compound & space group & system & functional & remark & result \\
\hline
GdCo2Ge2 & I4/mmm & - & r²SCAN & - & density 8.88 g/cm³; energy above competing phases 11 meV/atom; cohesive energy 4.77 eV/atom; states at Fermi level 0.49 per eV per atom \\
La2AuGa7 & P-4m2 & - & r²SCAN & - & formation energy -0.64 eV per atom \\
Pm-3m YPt3(110) on Fd-3m Gd2Ti2O7(110) & - & - & r²SCAN+rVV10 & this method failed a lab check: work of separation & work of separation 1.31 J/m² \\
Ca2RhSnO6 & P2_1/c & - & r²SCAN & - & electron density of states mass 9.9 m_e; effective density of conduction states at 300 K 7.9e+20 per cm³; distance to the next conduction band of its spin 0.00 eV; hole mass 3.7 m_e; hole density of states mass 6.9 m_e; effective density of valence states at 300 K 4.6e+20 per cm³ \\
BaCaZnO3 & Cmcm & - & r²SCAN & elastically unstable & elastic constant (C44) -20.0 GPa; elastic constant (C55) 58.8 GPa; elastic constant (C66) 40.6 GPa \\
HfFeAs & Pnma & - & r²SCAN & - & mean field temperature 960 K; Curie Weiss temperature 494 K; magnon bandwidth 385 meV; fastest magnon speed 41 km/s \\
Pd5Cd3 & I4/mmm & - & r²SCAN+rVV10 & - & magnetic moment 0.00 μB per atom \\
NaH (100) on InSb (110) & - & - & r²SCAN+rVV10 & - & work of separation 0.342 J/m²; shortest distance across 1.91 Å; interface dipole -1.77 eV \\
SnGeSb2 & R-3m & - & r²SCAN+rVV10 & - & field gradient Vzz (Sn) -1.11 ×10²¹ V/m²; field gradient's asymmetry (Sn) 0.00; field gradient Vzz (Ge) 0.19 ×10²¹ V/m²; field gradient's asymmetry (Ge) 0.00; quadrupole coupling size (Ge) 0.913 MHz; highest NQR line (Ge) 0.152 MHz \\
LiBe2BO4 & I-4 & - & HSE & - & calculated least direct gap 8.52 eV \\
ScOCl (scandium oxychloride) & Pmmn & selenium on the chlorine site & HSE & further charges may be stable & transition level above valence band (+3/+1) 1.19 eV; transition level below conduction band (+3/+1) 4.81 eV; transition level above valence band (+1/0) 2.08 eV; transition level below conduction band (+1/0) 3.91 eV; transition level above valence band (0/-1) 3.15 eV; transition level below conduction band (0/-1) 2.85 eV \\
Mn3Fe & I4/mmm & - & r²SCAN & - & states at the Fermi level per eV per atom of its element (Mn 3d) 0.38; states at the Fermi level per eV per atom of its element (Fe 3d) 0.49 \\
HfB12 (100) on TiGa3 (112) & - & - & r²SCAN+rVV10 & - & work of separation 3.33 J/m²; shortest distance across 2.16 Å; contact potential 0.612 eV \\
Li2O (111)/SrCN2 (11-20) interface & - & - & r²SCAN+rVV10 with HSE06 band edges & - & valence offset (film less substrate) -0.149 eV; conduction offset (film less substrate) 2.11 eV \\
Ba2NiAuAs2 & P-6m2 & - & r²SCAN+rVV10 & - & states at Fermi level with spin-orbit coupling 0.39 per eV per atom \\
CdSiP2 & I-42d & - & r²SCAN+rVV10 & - & volume 21.0 Å³ per atom \\